Simulation summary

Compound & Method & Interfacial separation [Å] \\
\hline
Zr(0001) on HfC(110) (rock salt structure) & r²SCAN+rVV10 & 2.02 \\